δ′-NbN (P63/mmc) by MACE-MPA-0 (machine-learned potential) => unit cell volume (4 atoms) 43.48 Å³
SrGeF₆ (Fm3̄m) by DFT-PBEsol => unit cell volume (Z = 4) 595.9 Å³, volume per atom 18.62 Å³